First-principles data

We ran r2SCAN+rVV10 on CoMn3P3 [#129] and found that its unit cell volume (Z = 2) is 187.7 Å³.

When La3N8Ta3 [#14] is calculated with r²SCAN, the cell volume V (Z = 2) is 394.0 Å³.

We ran GAM on CuNiP2Sr2 [#38] and found that its volume of the unit cell is 248.0 Å³ and its number of formula units Z is 2.

When Al4N6ScY [#8] is calculated with PET-OMAD-S (machine-learned potential), the volume of the conventional unit cell (Z = 2) is 286.7 Å³.